compound; system; theory; binding energy per unit area between the two layers [J/m2]
Br1 N1 Zr1; freestanding sheet, two layers, turned 180°, Br over Br; PET-OMat-S+D3(BJ) (machine-learned potential); 0.232
ordered InSe0.5S0.5; freestanding sheet, two layers, parallel, S over Se; r²SCAN+D3(BJ); 0.151
In1 Se1; freestanding sheet, two layers, turned 180°, Se over Se; PET-OMat-S+D3(BJ) (machine-learned potential); 0.190
Pt1 Se2; freestanding sheet, two layers, parallel, Se over Se; PBE+D3(BJ); 0.290
Se1 Te1 W1; freestanding sheet, two layers, parallel, Te over a hollow; PBE+D3(BJ); 0.583
S1 Se1 W1; freestanding sheet, two layers, parallel, S over W; PET-OMat-S+D3(BJ) (machine-learned potential); 0.531
As1 Sb1 Se2 Te1; freestanding sheet, two layers, turned 180°, Se over Te; PET-MAD-S 1.6+D3(BJ) (machine-learned potential); 0.359
B1 N1; freestanding sheet, two layers, parallel, N over B; r²SCAN+rVV10; 0.320